Computed values

1. amorphous O-Zn-Sn (20 at.% Zn and 20 at.% Sn, balance O), V_{O} defect, mean over sites, Fermi level at the valence band's top, against O2 molecules: r2SCAN meta-GGA (remark: the same calculation in HSE06 failed its lab check; a learned potential made the glass) ΔEf (charge state +2) 0.11 eV, ΔEf (charge state +1) 1.85 eV, ΔEf (charge state 0) 3.12 eV
2. amorphous Si3N4, interstitial Co, mean over sites, Fermi level at the valence band's top, against fcc Co: r2SCAN meta-GGA (remark: the same calculation in HSE06 failed its lab check in oxides; a learned potential made the glass) ΔEf (charge state +3) 1.28 eV, ΔEf (charge state +2) 0.53 eV, ΔEf (charge state +1) 0.82 eV, ΔEf (charge state 0) 2.42 eV
3. amorphous O-Si-N (36.4 at.% Si and 18.2 at.% N, balance O), H_{O} defect, mean over sites, Fermi level at the valence band's top, against H2 molecules and O2 molecules: r2SCAN meta-GGA (remark: the same calculation in HSE06 failed its lab check in oxides; a learned potential made the glass) ΔEf (charge state +1) 4.13 eV, ΔEf (charge state 0) 6.09 eV, ΔEf (charge state -1) 8.51 eV
4. amorphous O-Al-Hf (25 at.% Al and 12.5 at.% Hf, balance O), Cl_{O} defect, mean over sites, Fermi level at the valence band's top, against Cl2 molecules and O2 molecules: r2SCAN meta-GGA (remark: the same calculation in HSE06 failed its lab check; a learned potential made the glass) ΔEf (charge state +1) 1.24 eV, ΔEf (charge state 0) 5.16 eV, ΔEf (charge state -1) 8.90 eV
5. amorphous O-Sc (40 at.% Sc, balance O), F_{i} defect, mean over sites, Fermi level at the valence band's top, against F2 molecules: r2SCAN meta-GGA (remark: the same calculation in HSE06 failed its lab check; a learned potential made the glass) ΔEf (charge state 0) -1.67 eV, ΔEf (charge state -1) -1.39 eV
6. amorphous SnO2, W on Sn's site, mean over sites, Fermi level at the valence band's top, against bcc W and grey Sn: r2SCAN meta-GGA (remark: the same calculation in HSE06 failed its lab check; a learned potential made the glass; only 2 of 6 sites gave a value) ΔEf (charge state +1) -2.31 eV
7. amorphous O-La-Al (20 at.% La and 20 at.% Al, balance O), H_{O} defect, mean over sites, Fermi level at the valence band's top, against H2 molecules and O2 molecules: HSE06 hybrid DFT (remark: this method failed its lab check; a learned potential made the glass; the carrier often lies away from the defect) ΔEf (charge state 0) 5.87 eV, ΔEf (charge state -1) 10.34 eV